DFT results

At the PBE level, DyMnZn3 [Cmcm] shows a unit-cell volume (20 atoms) of 368.8 Å³.
According to r2SCAN+rVV10, BaYbPBr [R3m] has a unit-cell volume (hexagonal axes, Z = 3) of 361.2 Å³.
At the r2SCAN level, Al3Si2As3 [Pmn21] shows a unit-cell volume of 355.4 Å³, a number of atoms in the cell of 16 and a volume per atom of 22.21 Å³.
At the r2SCAN level, Zr2Se [Cmcm] shows a unit-cell volume (12 atoms) of 263.3 Å³.
According to r2SCAN, Li2NdPb6 [F-43m] has a unit-cell volume of 1016 Å³ and a number of atoms in the cell of 36.
According to r2SCAN+rVV10, Cs2PdI4 [P4/mmm] has a unit-cell volume of 342.8 Å³ and a number of formula units Z of 1.
According to HSE06, KNaLi2S2 [P4mm] has a unit-cell volume of 120.4 Å³ and a number of formula units Z of 1.
At the r2SCAN level, BaPdPt2Si2 [P-3m1] shows a unit-cell volume (6 atoms) of 118.1 Å³.